| Crystal | Symmetry | Method | Formation energy [eV/atom] |
|---|---|---|---|
| rhombohedral RbCrS2 | No. 166 | r²SCAN | -1.22 |
| Hf5ZrIn6 | Cmmm | r²SCAN | -0.29 |